According to r2SCAN+rVV10, the (100) surface plane of EuCl2 (Pnma) (Cl-terminated, with Cl beneath) has an outward relaxation of surface Cl atoms relative to the slab center of -0.22 Å. At the DFT (r2SCAN) level, the (010) surface of Sc6PTe3Se2 (C2/m) (ending in TeSe over 2 Sc) shows an outward relaxation of surface Se atoms relative to the slab center of 0.02 Å and an outward relaxation of surface Te atoms relative to the slab center of 0.19 Å. According to r2SCAN+rVV10, the (210) surface plane of ordered Ga0.25Al0.75Sb (P-43m) (terminated by half a layer of GaAl, with 2 Sb beneath) has an outward relaxation of surface Ga atoms relative to the slab center of -0.79 Å and an outward relaxation of surface Al atoms relative to the slab center of -0.98 Å. At the DFT (r2SCAN) level, the (100) surface of Sc2(SeO3)(SeO4)(TeO3) (P21/c) (ending in half a plane of O over half a plane of O and Te) shows an outward relaxation of surface O atoms relative to the slab center of -0.46 Å. According to DFT (r2SCAN), the (110) surface plane of Mo2B3 (Cmcm) (Mo-terminated, with Mo and B beneath) has an outward relaxation of surface Mo atoms relative to the slab center of -0.33 Å. According to DFT (r2SCAN), the (11-20) surface of ZrNb3O6 (R-3) (ending in O over O, NbO and NbO) has an outward relaxation of surface O atoms relative to the slab center of -0.12 Å. According to DFT (r2SCAN), the (101) surface plane of CuAuSn (I4/mmm) (terminated by half a layer of Cu, with Sn beneath) has an outward relaxation of surface Cu atoms relative to the slab center of -0.47 Å. According to DFT (r2SCAN), the (110) surface plane of NaCl-type TmAs (terminated by half a layer of TmAs, with TmAs beneath) has an outward relaxation of surface Tm atoms relative to the slab center of -0.26 Å and an outward relaxation of surface As atoms relative to the slab center of 0.01 Å.